First-principles data

[r2SCAN+rVV10] Hg7Cd8MoSe8S8 (P1): net magnetic moment = 0.00 μB per formula unit
[r2SCAN] CaCdIn4Sn2 (P4/mmm): net magnetic moment = 0.00 μB per formula unit
[r2SCAN+D4] γ′-Ni3Al: net magnetic moment = 0.89 μB per formula unit
[HSE06] Rb2Zn3Se4 (Ibam): net magnetic moment = 0.00 μB per formula unit
[revTPSS] CsCl-type MnHg (Pm-3m): net magnetic moment = 0.00 μB per formula unit
[HSE06] Fe3CoPt4 (P4/mmm) (remark: another spin order may be lower): net magnetic moment = 13.45 μB per formula unit
[r2SCAN+rVV10] rock-salt YS: net magnetic moment = 0.00 μB per formula unit
[r2SCAN] inverse Heusler Mn2CoSi (F-43m): net magnetic moment = 3.0 μB per formula unit
[HSE06] Gd3YCu2O8 (Amm2) (remark: doubtful; another spin order may be lower): net magnetic moment = 21.0 μB per formula unit
[r2SCAN] Y5P4Se (Immm): net magnetic moment = 0.00 μB per formula unit
[r2SCAN+rVV10] SnClF3 (P4/nmm): net magnetic moment = 0.00 μB per formula unit
[r2SCAN+rVV10] P4O7S (P-1): net magnetic moment = 0.00 μB per formula unit
[r2SCAN+U] K2MnCl4 (I-42m): net magnetic moment = 5.00 μB per formula unit
[r2SCAN] PmRu2CP (Cmcm) (remark: 4f moments left out): net magnetic moment = 0.00 μB per formula unit
[r2SCAN] CoZn7 (Fm-3m): net magnetic moment = 1.08 μB per formula unit
[r2SCAN+rVV10] Li2ZnSiTe4 (I-4): net magnetic moment = 0.00 μB per formula unit